Calculated properties

Mg4ZnO5 (I4/m) | r2SCAN+rVV10 | conventional cell volume: 186.2 Å³ | number of formula units Z: 2 | volume per atom: 9.310 Å³
SiBrF3 (Aem2) | rev-vdW-DF2 | unit-cell volume (Z = 4): 430.0 Å³
InAl2SbAs2 (Immm) | DFT-r2SCAN | cell volume V: 262.5 Å³ | number of atoms in the cell: 12
MgZnS2 (I-42d) | r2SCANh | volume of the unit cell: 337.8 Å³ | number of formula units Z: 4
NaCaBi (P63/mmc) | DFT-r2SCAN | unit-cell volume: 179.3 Å³ | number of formula units Z: 2 | volume per atom: 29.88 Å³
KAu(CN)2 (R-3) | DFT-r2SCAN | cell volume (hexagonal axes, Z = 9): 1203 Å³
FePtPdCu (F222) | optPBE-vdW | volume of the conventional unit cell (16 atoms): 224.8 Å³ | volume per atom: 14.05 Å³
Ru2NiAl2 (I4mm) | DFT-r2SCAN | volume of the conventional unit cell (Z = 2): 128.0 Å³ | volume per atom: 12.80 Å³
NbCo2Cu (Fm-3m) | SevenNet-0 (machine-learned potential) | volume of the conventional unit cell (16 atoms): 201.9 Å³
MnLi5 (Cmmm) | DFT-r2SCAN (remark: not the ground state) | unit-cell volume (Z = 2): 229.0 Å³
Ba2Ca2GaSn (P-1) | BEEF-vdW | unit-cell volume: 458.3 Å³ | number of formula units Z: 2 | volume per atom: 38.19 Å³
TaTeSe (P21/m) | r2SCAN+rVV10 | cell volume V (6 atoms): 150.1 Å³
Nb4B2SnSe (P-6m2) | DFT-PBEsol | cell volume V (8 atoms): 123.5 Å³
BaNiBiAs (P4/nmm) | r2SCAN+rVV10 | cell volume: 213.2 Å³ | number of atoms in the cell: 8 | volume per atom: 26.65 Å³
PbSi5C3Ge3 (P3m1) | PET-OMat-S (machine-learned potential) | cell volume V (Z = 1): 192.7 Å³
IrAsS3 (Pnma) | HSE06+D3 | unit cell volume (20 atoms): 349.8 Å³
Ge3TeI2Br2 (Cm) | r2SCAN+rVV10 | unit cell volume: 498.9 Å³ | number of atoms in the cell: 16
Y2In2AlN5 (R-3m) | MS-PBEl | cell volume V (hexagonal axes): 381.0 Å³ | number of atoms in the cell: 30
MgPtIn (I4mm) | WC | conventional cell volume (Z = 2): 107.8 Å³
Sb2Se2Te (R3m) | rev-vdW-DF2 | cell volume (hexagonal axes, 15 atoms): 432.3 Å³
ZnSiN2 (zinc silicon nitride) (R3m) | PET-OMAD-S (machine-learned potential) | unit cell volume (hexagonal axes): 125.6 Å³ | number of formula units Z: 3 | volume per atom: 10.46 Å³
V5AgC2 (Immm) | DFT-HSE06 | volume of the conventional unit cell (Z = 2): 184.9 Å³
GdTaSbO (P4/nmm) | DFT-PBEsol | cell volume V (Z = 2): 154.5 Å³ | volume per atom: 19.32 Å³
NaSnS2 (R-3m) | DFT-PBEsol | volume of the unit cell (hexagonal axes, Z = 3): 259.9 Å³ | volume per atom: 21.66 Å³
NiSO4 (nickel sulfate) (Cmcm) | B3LYP | unit-cell volume: 267.8 Å³ | number of atoms in the cell: 24
Cs2InBr5 (P4/mmm) | vdW-DF3-opt2 | unit cell volume (Z = 1): 316.7 Å³
ZrTi15O32 (P-4m2) | r2SCANh | unit cell volume (48 atoms): 551.5 Å³ | volume per atom: 11.49 Å³
HfTiO4 (P-421m) | DFT-PBE | cell volume (12 atoms): 140.2 Å³
K3As11 (R3) | r2SCAN+rVV10 | unit cell volume (hexagonal axes): 1316 Å³ | number of atoms in the cell: 42 | volume per atom: 31.33 Å³
TlAs (P4/nmm) | vdW-DF-cx | cell volume V: 97.29 Å³ | number of atoms in the cell: 4
V5GeSi2 (I4/mcm) | DFT-r2SCAN | unit cell volume (Z = 4): 423.7 Å³
IrPt4Ni3 (I4/mmm) | DFT-PBEsol | cell volume V: 212.0 Å³ | number of atoms in the cell: 16 | volume per atom: 13.25 Å³